DFT results

When Sr2CuO2Cl in R-3m is calculated with r2SCAN, the volume of the unit cell (hexagonal axes, Z = 3) is 382.7 Å³.

When BSCl in P-3m1 is calculated with r²SCAN+D4, the volume of the unit cell is 100.5 Å³ and the number of atoms in the cell is 6.

We ran GAM on TaPt in Pm-3m and found that its volume of the unit cell is 34.10 Å³, its number of atoms in the cell is 2 and its volume per atom is 17.05 Å³.

When Ba2VH6 in Fm-3m is calculated with r2SCAN, the volume of the unit cell (36 atoms) is 532.1 Å³.

We ran r2SCAN on CeNi4In in F-43m and found that its volume of the unit cell (24 atoms) is 348.5 Å³.

We ran Hartree-Fock on CdZn7S7Se in P3m1 and found that its volume of the unit cell is 366.0 Å³, its number of formula units Z is 1 and its volume per atom is 22.87 Å³.

When Si-II is calculated with PBE, the volume of the unit cell is 61.36 Å³ and the number of atoms in the cell is 4.

We ran SevenNet-0 (machine-learned potential) on PdSi2 in I4/mcm and found that its volume of the unit cell (Z = 4) is 179.3 Å³.

When BaCu2Ga in C2/m is calculated with MACE-MPA-0 (machine-learned potential), the volume of the unit cell is 185.4 Å³, the number of formula units Z is 2 and the volume per atom is 23.18 Å³.

When AuAgIn2Te4 in Fmm2 is calculated with PET-OMAD-S+D3(BJ) (machine-learned potential), the volume of the unit cell is 1017 Å³, the number of formula units Z is 4 and the volume per atom is 31.79 Å³.

When ZrMg in Pm-3m is calculated with PET-OMAD-S (machine-learned potential), the volume of the unit cell is 42.22 Å³ and the number of formula units Z is 1.

We ran r2SCAN on CrTiTaS2 in I4mm and found that its volume of the unit cell is 164.5 Å³ and its number of formula units Z is 2.

We ran r2SCAN on Mg3Zr5 in Pmm2 and found that its volume of the unit cell is 183.5 Å³ and its number of formula units Z is 1.

When BeInAlTe4 in I-4 is calculated with r2SCAN, the volume of the unit cell (Z = 2) is 432.0 Å³.

When ZnN2 in P6/mmm is calculated with PBEsol, the volume of the unit cell is 38.65 Å³, the number of formula units Z is 1 and the volume per atom is 12.88 Å³.

We ran r²SCAN+rVV10 on ZnSn2Cl6 in P2/c and found that its volume of the unit cell (18 atoms) is 502.9 Å³.